Simulation summary

With r2SCAN+SOC, we obtain for n-type carriers in B-tantalum pentoxide a Seebeck coefficient at 900 K (doping 1e+18 per cm³) of -831 μV/K, a Seebeck coefficient at 900 K (doping 1e+19 per cm³) of -632 μV/K, a Seebeck coefficient at 900 K (doping 1e+20 per cm³) of -434 μV/K and a Seebeck coefficient at 900 K (doping 1e+21 per cm³) of -235 μV/K.